Simulation summary

formula & space group & method & result \\
\hline
TaVS & P21/c & DFT-r2SCAN & E_above_hull 208 meV atom⁻¹; cohesive energy per atom 5.87 eV/atom; electronic DOS g(E$_F$) 0.51 per eV per atom; bare Sommerfeld coefficient 3.60 mJ/(mol K²); mass per unit volume 9.98 g/cm^3; formation energy with SOC -0.675 eV/atom \\
ScTi5Rh6 & Cmmm & DFT-r2SCAN & E_above_hull 27 meV atom⁻¹; cohesive energy per atom 5.84 eV/atom; electronic DOS g(E$_F$) 0.65 per eV per atom; bare Sommerfeld coefficient 18.2 mJ/(mol K²); mass per unit volume 8.24 g/cm^3 \\
MnPd$_{14}$Sn & No. 123 & DFT-r2SCAN & E_above_hull 11 meV atom⁻¹; cohesive energy per atom 4.22 eV/atom; electronic DOS g(E$_F$) 1.00 per eV per atom; bare Sommerfeld coefficient 37.8 mJ/(mol K²); mass per unit volume 11.38 g/cm^3; formation energy with SOC -0.223 eV/atom \\
LaRh2GeSi & I4mm & DFT-r2SCAN & E_above_hull 0.0 meV atom⁻¹; cohesive energy per atom 5.73 eV/atom; electronic DOS g(E$_F$) 0.49 per eV per atom; bare Sommerfeld coefficient 5.75 mJ/(mol K²); mass per unit volume 8.15 g/cm^3 \\
Ti2PtSi2 & P4/mbm & DFT-r2SCAN & E_above_hull 21 meV atom⁻¹; cohesive energy per atom 5.82 eV/atom; electronic DOS g(E$_F$) 0.59 per eV per atom; bare Sommerfeld coefficient 6.95 mJ/(mol K²); mass per unit volume 7.84 g/cm^3; formation energy with SOC -0.935 eV/atom \\
InSnPo & No. 166 & r2SCAN+rVV10 & E_above_hull 4 meV atom⁻¹; cohesive energy per atom 3.04 eV/atom; electronic DOS g(E$_F$) 0.007 per eV per atom; bare Sommerfeld coefficient 0.048 mJ/(mol K²); mass per unit volume 6.58 g/cm^3; formation energy with SOC -0.148 eV/atom \\
CeEu$_2$Si$_4$ & No. 71 & DFT-r2SCAN & E_above_hull 0.0 meV atom⁻¹; cohesive energy per atom 4.55 eV/atom; electronic DOS g(E$_F$) 0.71 per eV per atom; bare Sommerfeld coefficient 11.69 mJ/(mol K²); mass per unit volume 5.83 g/cm^3 \\
Sr$_3$Ga$_3$Al$_2$ & No. 63 & DFT-r2SCAN & E_above_hull 16 meV atom⁻¹; cohesive energy per atom 3.10 eV/atom; electronic DOS g(E$_F$) 0.30 per eV per atom; bare Sommerfeld coefficient 5.68 mJ/(mol K²); mass per unit volume 4.25 g/cm^3 \\